DFT results

Crystal, Space group, Functional, Remark, Bulk over shear modulus, Longitudinal sound speed [km/s], Transverse sound speed [km/s], Mean sound speed [km/s], Debye temperature [K], Minimum lattice thermal conductivity [W/(m K)]
rhombohedral Sr2CaPd2Pt7, "R-3m, no. 166", r2SCAN, "metallic, and in good metals electrons carry most of the heat", 2.46, 4.15, 2.13, 2.39, 267, 0.66